First-principles data

With r²SCAN+rVV10, we obtain for KCeCdSe3 (space group Cmcm, #63) an energy above the hull (EAH) of 33 meV per atom, an E_coh per atom of 4.01 eV atom⁻¹ and a ρ of 4.90 g/cm^3.

With r2SCAN meta-GGA, we obtain for K2Y4Cu4Se9 (space group C2/m, #12) an energy above the hull (EAH) of 6 meV per atom, an E_coh per atom of 4.48 eV atom⁻¹ and a ρ of 5.11 g/cm^3.

Calculations on K2ZnCoF6 (space group Fm-3m, #225) with r²SCAN+U yield an energy above the hull (EAH) of 2 meV per atom and a ρ of 3.94 g/cm^3.

With r²SCAN+rVV10, we obtain for Rb2PaI2Cl4 (space group I4/mmm, #139) an energy above the hull (EAH) of 24 meV per atom, an E_coh per atom of 3.89 eV atom⁻¹, a ρ of 4.07 g/cm^3 and an energy of formation including the spin-orbit interaction of -2.034 eV atom⁻¹.

Calculations on K3TlI4 (space group I4/mmm, #139) with r²SCAN+rVV10 yield an energy above the hull (EAH) of 5 meV per atom, an E_coh per atom of 2.81 eV atom⁻¹, a ρ of 4.03 g/cm^3 and an energy of formation including the spin-orbit interaction of -1.414 eV atom⁻¹.

Calculations on CsS2IO8 (space group C2/m, #12) with r2SCAN meta-GGA yield an energy above the hull (EAH) of 0.0 meV per atom, an E_coh per atom of 3.83 eV atom⁻¹, a ρ of 3.31 g/cm^3 and an energy of formation including the spin-orbit interaction of -1.286 eV atom⁻¹.

Calculations on Ac3PaP2N8 (space group P-3m1, #164) with r2SCAN meta-GGA yield an energy above the hull (EAH) of 0.0 meV per atom, an E_coh per atom of 5.91 eV atom⁻¹, a ρ of 8.61 g/cm^3 and an energy of formation including the spin-orbit interaction of -1.483 eV atom⁻¹.

With r²SCAN+rVV10, we obtain for MgTeO3·6H2O (space group R3, #146) an energy above the hull (EAH) of 0.0 meV per atom, an E_coh per atom of 3.79 eV atom⁻¹, a ρ of 2.53 g/cm^3 and an energy of formation including the spin-orbit interaction of -1.266 eV atom⁻¹.